| compound | symmetry | case | method | remark | result |
|---|---|---|---|---|---|
| Pd4AgGa | Cmmm | - | r2SCAN+rVV10 | - | DOS near E$_F$ (about ±0.2 eV) 0.333 states/eV per atom |
| tetragonal Pt$_4$Mo$_5$ | I4/mmm | - | HSE | - | DOS near E$_F$ (about ±0.2 eV) 0.606 states/eV per atom |
| tetragonal Ga$_2$PdMn | P4/mmm | (110)-oriented surface, 3.9 Å slab | r²SCAN | - | DOS near E$_F$ (about ±0.2 eV) 0.486 states/eV per atom; spin polarization near the Fermi level -26.56 %; max. atomic spin moment m$_s$ 3.730 μB |
| hexagonal GaCoFe | P6$_3$/mmc | - | PBEsol+SOC | - | DOS near E$_F$ (about ±0.2 eV) 0.757 states/eV per atom; max. atomic spin moment m$_s$ 2.393 μB; max. abs. orbital moment on a single atom 0.055 μB |
| tetragonal AuRb$_2$F$_5$ | P4/mmm | with the lattice vectors of Rb$_2$CuF$_5$ | MGGAC | - | DOS near E$_F$ (about ±0.2 eV) 0.635 states/eV per atom |
| orthorhombic Ti$_3$MoN$_4$ | Pmmm | - | HSE | - | DOS near E$_F$ (about ±0.2 eV) 0.405 states/eV per atom |
| orthorhombic PdNSe$_2$F$_6$ | Cmmm | - | r2SCAN+D3(BJ) | - | DOS near E$_F$ (about ±0.2 eV) 0.138 states/eV per atom |
| orthorhombic CuNiRhHf | Pmmm | - | DFT-LDA | - | DOS near E$_F$ (about ±0.2 eV) 0.301 states/eV per atom; ⟨v$_F$⟩ 2.872 10⁵ m/s |
| tetragonal NiSrSi | P4/nmm | (001) biaxial strain, ε = -1% | r²SCAN | - | DOS near E$_F$ (about ±0.2 eV) 0.554 states/eV per atom; strain energy 1.513 meV atom⁻¹; mean in-plane normal stress in the tension-positive convention -1.050 GPa |
| orthorhombic Al$_4$Au$_2$PtPdLa$_2$ | Amm2 | - | r2SCAN+SOC | doubtful | DOS near E$_F$ (about ±0.2 eV) 0.544 states/eV per atom |
| hexagonal Ga$_6$Al$_2$Lu | P6/mmm | - | r2SCAN-L | doubtful: the k-mesh, or the interpolation on it, may be too coarse | DOS near E$_F$ (about ±0.2 eV) 0.378 states/eV per atom |
| tetragonal CoZr$_2$ | I4/mcm | - | DFT-LDA | - | DOS near E$_F$ (about ±0.2 eV) 1.200 states/eV per atom |